DFT results

ordered In0.875Ga0.125Sb0.625As0.375 (No. 156)
functional: M06-2X
remark: doubtful
theoretical E_gap: 1.61 eV

Fe2Pd8Pt (No. 71)
functional: r2SCAN
iron site moment: 3.55 Bohr magnetons
platinum site moment: 0.29 Bohr magnetons

P4_32_12 SiO2(001)/P6_3mc GaN(11-20) heterojunction
functional: r2SCAN+rVV10 with HSE06 band edges
valence-band offset (SiO2 minus GaN): -2.21 eV
conduction-band offset (SiO2 minus GaN): 2.18 eV
observed: the interface of GaN with SiO2: valence band offset 3.2 eV (GaN's edge is the higher, PEALD SiO2, XPS), conduction band offset 3.6 eV (SiO2's edge is the higher, plasma oxidation of Si, XPS)

Rb3Ca2NpSe6 (No. 12)
functional: r2SCAN+rVV10
cell volume per atom: 30.7 Å³/atom

Al2BN2P (No. 156)
functional: RPA@r2SCAN
heat of formation: -0.81 eV/atom

Ca4IrRhAg2N2 (I4/mmm)
functional: HSE06
bulk modulus K: 79 GPa

Bi6Ti3TeO18 (No. 1), Sn replacing Bi, at (0, 0, 0), Wyckoff 1a
functional: r2SCAN with HSE06 band edges
ZPL (h⁺ capture at q = -1): 1.92 eV
reorganization energy for hole capture by the q = -1 defect: 0.95 eV
average phonon energy for hole capture in charge state -1: 43 meV
lower-bound Huang-Rhys factor for capture of a hole by the defect with charge -1: 22.4
classical nonradiative hole-trapping barrier (defect charge -1 before capture): 0.24 eV
PL band maximum ħω_max for radiative capture of a VBM hole in charge state -1: 0.97 eV

Sr2SBr2 (No. 166)
functional: LDA
bulk modulus K: 35 GPa

V3W4Cr (No. 123)
functional: r2SCAN
maximum ρλ over the transport axes: 11.5 ×10⁻¹⁶ Ω m²

Nd2CuGe2O8 (Cm)
functional: r2SCAN+U
remark: 4f levels left out
convex hull distance ΔE_hull: 0.0 meV atom⁻¹
density: 6.21 g/cc
total magnetic moment μ_tot excluding 4f electrons: 0.00 μB per formula unit

AuSn4 (No. 88)
functional: r2SCAN
remark: elastically unstable
elastic modulus c11: 50.7 GPa
elastic modulus c12: 52.0 GPa
elastic modulus c13: 43.5 GPa
elastic modulus c33: 81.4 GPa
elastic modulus c44: -8.5 GPa
elastic modulus c66: 6.0 GPa

Na3LaPu2S6 (No. 12)
functional: r2SCAN
modulus of the Pu atomic spin moment with SO coupling: 4.57 Bohr magnetons
net spin magnetisation including spin-orbit coupling: 9.71 μB per formula unit